Calculated properties

MACE-MPA-0+D3(BJ) (machine-learned potential) gives R-niobium(V) oxide (uniaxial [010] strain of -2%) an energy relative to the unstrained cell of 3.170 meV/atom and a uniaxial stress, positive in tension of -3.496 GPa.
r²SCAN+rVV10 with HSE06 band edges predicts that indium replacing tin (In_Sn) in K₃PaSn₂S₆ in C2/m has an emission width at 300 K (electron capture at charge 0) of 0.38 eV.
r²SCAN+rVV10 shifted to the HSE06 gap gives K2PbZnCl6 in R-3 a refractive index at 589 nm (across c) of 1.91 and a refractive index at 589 nm (along c) of 1.86.
r²SCAN+rVV10 predicts that K3Ce3MgS8 in R-3m has a nearest neighbours (Mg–S) of 2.69 Å, a nearest neighbours (Ce–S) of 2.75 Å and a nearest neighbours (K–S) of 3.16 Å.